PET-OMat-S (machine-learned potential) predicts that Li₄MgGeO₄ [C2/m, no. 12] has a unit cell volume of 193.8 Å³ and a number of atoms in the cell of 20.

MACE-MPA-0 (machine-learned potential) predicts that AlGa₅N₆ [Cm, no. 8] has a unit cell volume of 276.5 Å³, a number of atoms in the cell of 24 and a volume per atom of 11.52 Å³.

SevenNet-0 (machine-learned potential) predicts that Ru₆CN₂ [P312, no. 149] (remark: doubtful: it relaxed to a cell whose proportions differ from the given one's by over 8%) has a unit cell volume (Z = 1) of 102.6 Å³.

DFT-r2SCAN gives LiVMoO₆ [R3, no. 146] a unit cell volume (hexagonal axes, 27 atoms) of 295.9 Å³.

DFT-PBE predicts that Li2CrO4 [Pmn21] has a unit cell volume of 184.9 Å³ and a number of formula units Z of 2.

r2SCAN+U predicts that RaMo(AsO4)2 [C2/m] has a unit cell volume (24 atoms) of 375.4 Å³ and a volume per atom of 15.64 Å³.

PET-OMAD-S (machine-learned potential) gives LaPO₃ [R3m, no. 160] a unit cell volume (hexagonal axes, Z = 3) of 237.1 Å³ and a volume per atom of 15.80 Å³.

DFT-PBEsol predicts that BaSb₂ [P6/mmm, no. 191] has a unit cell volume (3 atoms) of 103.8 Å³ and a volume per atom of 34.61 Å³.

B3LYP gives Cd₂BO₃F [R-3c, no. 167] a unit cell volume (hexagonal axes) of 887.5 Å³, a number of atoms in the cell of 42 and a volume per atom of 21.13 Å³.

DFT-PBEsol gives HfTiVN₃ [P3m1, no. 156] a unit cell volume (6 atoms) of 58.39 Å³ and a volume per atom of 9.732 Å³.

DFT-HSE06 predicts that BaSrLiRuO₆ [F-43m, no. 216] has a unit cell volume of 495.8 Å³ and a number of formula units Z of 4.

PET-OMat-S (machine-learned potential) gives TaTi₃Si₄ [Pmmm, no. 47] a unit cell volume (8 atoms) of 120.3 Å³.

DFT-PBE predicts that GaAlNP [P3m1, no. 156] has a unit cell volume of 125.5 Å³ and a number of formula units Z of 2.

HISS predicts that Hf₂Te₃Se₅ [Pm, no. 6] has a unit cell volume (10 atoms) of 270.8 Å³.

DFT-r2SCAN predicts that Rb3NiO4 [I-42m] has a unit cell volume of 325.3 Å³ and a number of atoms in the cell of 16.

DFT-r2SCAN gives IrVO₃ [P-31m, no. 162] a unit cell volume of 825.6 Å³ and a number of atoms in the cell of 80.

PET-MAD-S 1.6 (machine-learned potential) gives In₃AlGa₂P₃Sb₃ [P31c, no. 159] a unit cell volume (24 atoms) of 655.6 Å³.

DFT-PBEsol predicts that HfGeO4 [Cmmm] has a unit cell volume of 131.1 Å³, a number of formula units Z of 2 and a volume per atom of 10.92 Å³.

DFT-r2SCAN predicts that Y₄GaS₃ [I4/mmm, no. 139] has a unit cell volume of 357.6 Å³, a number of atoms in the cell of 16 and a volume per atom of 22.35 Å³.

DFT-PBE gives Cu₃AuBr₄ [I4/mmm, no. 139] a unit cell volume of 342.4 Å³ and a number of atoms in the cell of 16.

DFT-r2SCAN gives TiZn₂ [P-3m1, no. 164] a unit cell volume of 88.16 Å³, a number of formula units Z of 2 and a volume per atom of 14.69 Å³.

r2SCAN+U gives orthorhombic EuNiO₃ perovskite a unit cell volume of 217.4 Å³ and a number of formula units Z of 4.

DFT-PBEsol predicts that CaTlSbCl₆ [P312, no. 149] has a unit cell volume of 285.5 Å³ and a number of formula units Z of 1.

PET-MAD-S 1.6+D3(BJ) (machine-learned potential) gives Be₂Zn₃CdSe₃STe₂ [P1, no. 1] a unit cell volume of 269.0 Å³ and a number of formula units Z of 1.

DFT-r2SCAN gives Mn3O4 [I41/amd] a unit cell volume of 311.4 Å³, a number of atoms in the cell of 28 and a volume per atom of 11.12 Å³.

DFT-r2SCAN gives Mn₃CdGe₂ [P6/mmm, no. 191] (remark: doubtful) a unit cell volume of 105.0 Å³ and a number of formula units Z of 1.

r2SCAN+U predicts that Li₂₃CuMn₄Cl₃₂ [C2/m, no. 12] has a unit cell volume (120 atoms) of 2180 Å³.

GFN1-xTB (tight binding) predicts that InAl₃P₄ [I4/mmm, no. 139] has a unit cell volume of 291.3 Å³ and a number of formula units Z of 2.

DFT-PBEsol gives Au₃Pd₂ [I4/mmm, no. 139] a unit cell volume of 159.5 Å³, a number of formula units Z of 2 and a volume per atom of 15.95 Å³.

rigid-ion Morse (force field) gives CaZn₅O₆ [P31m, no. 157] a unit cell volume of 150.3 Å³ and a number of formula units Z of 1.

DFT-r2SCAN predicts that NaCl-type NaI has a unit cell volume (Z = 4) of 269.7 Å³.

DFT-PBEsol gives Mg2Ge2P3As [C2] a unit cell volume of 361.0 Å³ and a number of atoms in the cell of 16.